Computed values

DFT (r2SCAN) run on Ti2W (space group I4/mmm) finished: minimum optical phonon frequency ω_min at the Γ point (imaginary modes negative) = 164.5 1/cm, mean linear thermal expansivity at 300 K = 4.975 ppm/°C, mean Gruneisen parameter ⟨γ⟩ (300 K) = 0.871, heat capacity C_p at 300 K = 74.40 J/(mol K), 298.15 K entropy = 108.00 J/(mol K)
DFT (r2SCAN) run on YGa3Al2 (space group P-3m1) finished: ΔE_hull = 65 meV/atom, cohesive energy (E_coh) = 3.63 eV per atom, electronic density of states at the Fermi level N(E_F) = 0.17 per eV per atom, unrenormalized Sommerfeld coefficient γ_0 = 2.40 mJ/(mol K²), theoretical density = 5.28 g/cc
DFT (r2SCAN) run on Sc12In3Sn (space group P4/mmm) finished: ΔE_hull = 16 meV/atom, cohesive energy (E_coh) = 4.07 eV per atom, electronic density of states at the Fermi level N(E_F) = 0.69 per eV per atom, unrenormalized Sommerfeld coefficient γ_0 = 26.1 mJ/(mol K²), theoretical density = 4.50 g/cc, E_form (SOC) = -0.399 eV per atom
r2SCAN+rVV10 run on KTl2Cu2Br7 (space group I4/mmm) finished: ΔE_hull = 20 meV/atom, cohesive energy (E_coh) = 2.86 eV per atom, electronic density of states at the Fermi level N(E_F) = 0.21 per eV per atom, unrenormalized Sommerfeld coefficient γ_0 = 6.1 mJ/(mol K²), theoretical density = 5.64 g/cc, E_form (SOC) = -0.809 eV per atom
PBEsol+DMFT run on TiW2CrN4 (space group P3m1), ordered P3m1 structure with 9% unlike-atom pairs finished: coefficient of the T-linear term in the electronic heat capacity = 17.688 mJ/(mol K²)
r2SCAN+rVV10 run on In3SnBi2 (space group C2/c) finished: ΔE_hull = 109 meV/atom, cohesive energy (E_coh) = 2.67 eV per atom, electronic density of states at the Fermi level N(E_F) = 0.47 per eV per atom, unrenormalized Sommerfeld coefficient γ_0 = 6.66 mJ/(mol K²), theoretical density = 8.40 g/cc, E_form (SOC) = 0.082 eV per atom
PBEsol+DMFT run on VNi2Si2 (space group I4/mmm) finished: coefficient of the T-linear term in the electronic heat capacity = 13.290 mJ/(mol K²)
PBEsol+DMFT run on MoGaO2 (space group R-3m) finished: coefficient of the T-linear term in the electronic heat capacity = 2.884 mJ/(mol K²)
r2SCAN+rVV10 run on PtAsS4 (space group C2/m) finished: ΔE_hull = 74 meV/atom, cohesive energy (E_coh) = 3.80 eV per atom, electronic density of states at the Fermi level N(E_F) = 0.54 per eV per atom, unrenormalized Sommerfeld coefficient γ_0 = 7.62 mJ/(mol K²), theoretical density = 5.54 g/cc, E_form (SOC) = -0.221 eV per atom
PET-MAD, harmonic, on a structure that the potential relaxed and DFT didn't run on RuSnSi2As5 (space group Pca21) finished: ω_upper/ω_lower of the lowest phonon gap (MLIP, 1 if none) = 1.16, vibrational zero-point energy calculated with a machine learning force field = 37.9 meV/atom, S_vib (298 K, MLIP) = 272.7 J/(mol K)
DFT (r2SCAN) run on M'-type TmTaO4 finished: constant-volume heat capacity (Cv, 50 K) = 19.8 J/(mol K), constant-volume heat capacity (Cv, 100 K) = 49.2 J/(mol K), constant-volume heat capacity (Cv, 200 K) = 90.0 J/(mol K), constant-volume heat capacity (Cv, 298 K) = 112.8 J/(mol K), constant-volume heat capacity (Cv, 600 K) = 138.0 J/(mol K), constant-volume heat capacity (Cv, 1000 K) = 145.2 J/(mol K)
r2SCAN, harmonic run on Ba3In2O6 (space group I4/mmm), element: O finished: upper edge divided by lower edge of the lowest-frequency gap in the r2SCAN phonon spectrum (set to 1 without a gap) = 1, r2SCAN-calculated energy of zero-point motion = 43.7 meV/atom, vibrational entropy S_vib at 298 K (r2SCAN) = 324 J/(mol K), average vibrational frequency of O (r2SCAN) = 322 1/cm, mean force constant of O (r2SCAN) = 124 N/m, one-dimensional root-mean-square displacement of oxygen at 0 K from r2SCAN = 0.0678 Å